With vdW-DF3-opt2, we obtain for LiSn2P2 (R-3m) a volume of the conventional unit cell (hexagonal axes) of 326.2 Å³, a number of formula units Z of 3 and a volume per atom of 21.75 Å³.

With HSE03, we obtain for CaPd2AgZn2 (P-3m1) a volume of the unit cell of 111.7 Å³ and a number of formula units Z of 1.